First-principles data

Within r2SCAN+rVV10, S43Te22Sb19Ge16 glass (remark: a learned potential made the glass) is found to have a mean Born charge (Ge) of 2.71 e, a mean Born charge (S) of -1.78 e, a mean Born charge (Sb) of 2.84 e and a mean Born charge (Te) of -0.86 e. W2CrB2 (P4/mbm) was studied in r2SCAN, where its calculated band gap equals 0.00 eV. Within r2SCAN, Fe6Co (R-3m) is found to have a site moments (Co) of 1.93 μB. Within WC, BaSrMo2O8 (I-4m2) is found to have a volume of 17.9 Å³/atom. a tetragonal CdSnAs2(101)/tetragonal CdSnP2(101) junction, coincidence cell 3 was studied in r2SCAN+rVV10 with HSE06 band edges (remark: not checked against measurements), where its valence offset (film less substrate) equals 0.46 eV and its conduction offset (film less substrate) equals -0.55 eV. Within r2SCAN, Mg3NiAl3Ge2 (P-62m) is found to have an interband ε2 (3 eV) of 26 and an interband ε2 (5 eV) of 7.3. Within r2SCAN, Mg3Hf2Zr2 (Cmmm) is found to have a states at the Fermi level of 0.40 per eV per atom. sodium tetrahydroxocuprate(II) (Pna2_1) was studied in r2SCAN+U, where its net magnetic moment equals 0.09 μB/atom.